Computed values

At the DFT (r2SCAN) level, CsTlPuO$_4$ (Imma, No. 74) shows a net moment of 0.00 μB/atom.
At the r2SCAN+U level, PrEuTiO$_4$ (P4/nmm, No. 129) (remark: 4f moments left out; the magnetic order is undecided) shows a net moment of 0.97 μB/atom.
At the DFT (r2SCAN) level, TiFeRuGa (I-4m2, No. 119) shows a net moment of 0.00 μB/atom.
At the r2SCAN+U+rVV10 level, MnSb$_2$H$_4$F$_{16}$ (P-1, No. 2) shows a net moment of 0.22 μB/atom.
According to r2SCAN+rVV10, Sr$_2$ScO$_3$Cl (P-42$_1$m, No. 113) has a net moment of 0.00 μB/atom.
According to OFR2, full-Heusler ZrCo$_2$Ga (Fm-3m, No. 225) has a net moment of 0.25 μB/atom.
At the r2SCAN+rVV10 level, RuSbTe$_4$ (P6$_3$/mmc, No. 194) (remark: the magnetic order is undecided) shows a net moment of 0.07 μB/atom.
At the hybrid DFT (HSE06) level, Zr$_2$N$_2$Te (P6$_3$/mmc, No. 194) shows a net moment of 0.00 μB/atom.